DFT results

zinc-blende ZnSe [F-43m] was studied in PBEsol, where its unit cell volume (8 atoms) equals 178.4 Å³. Within r2SCANh, Zn16GeSi7O32 [Cm] is found to have a cell volume of 1390 Å³ and a number of formula units Z of 2. Within r2SCAN, Lu2Ni5Zn12 [R-3m] is found to have a conventional cell volume (hexagonal axes) of 804.3 Å³, a number of atoms in the cell of 57 and a volume per atom of 14.11 Å³. cubic spinel CuRh2O4 was studied in PET-OMat-S (machine-learned potential), where its cell volume V (56 atoms) equals 631.1 Å³ and its volume per atom equals 11.27 Å³. TaNb3Ru4 [I4/mmm] was studied in optPBE-vdW, where its volume of the unit cell (16 atoms) equals 257.2 Å³. Cs2ZnCl3F2 [Amm2] was studied in HSE03, where its volume of the unit cell equals 452.9 Å³, its number of formula units Z equals 2 and its volume per atom equals 28.31 Å³. Within CHGNet 0.3.0 (machine-learned potential), In [Im-3m] is found to have a conventional cell volume (2 atoms) of 56.27 Å³. YAgCuGa [F-43m] was studied in LDA, where its conventional cell volume (16 atoms) equals 271.0 Å³ and its volume per atom equals 16.94 Å³. Within r2SCAN, AgBi2SbO6 [R3] is found to have a unit cell volume (hexagonal axes) of 440.7 Å³ and a number of atoms in the cell of 30. Within PBEsol, Nb6CN2 [P-3m1] is found to have a conventional cell volume (Z = 1) of 121.6 Å³. Tl3AlSi2Te6 [P-31c] was studied in r2SCAN+rVV10, where its volume of the unit cell (24 atoms) equals 793.4 Å³ and its volume per atom equals 33.06 Å³. Bi2PSe3 [P3m1] was studied in PBE+D3(BJ), where its unit cell volume (12 atoms) equals 308.3 Å³. Within PBE+D3(BJ), W3ReS8 [P-6m2] is found to have a volume of the conventional unit cell (Z = 1) of 207.1 Å³. (H3O)Cl [R3m] was studied in r2SCAN+rVV10, where its cell volume (hexagonal axes) equals 162.6 Å³, its number of atoms in the cell equals 15 and its volume per atom equals 10.84 Å³. Ba3Ag [Cmcm] was studied in r2SCAN, where its cell volume V (16 atoms) equals 804.6 Å³ and its volume per atom equals 50.29 Å³. Within r2SCAN, MgRh5In4 [P4/mmm] is found to have a volume of the unit cell (10 atoms) of 161.1 Å³.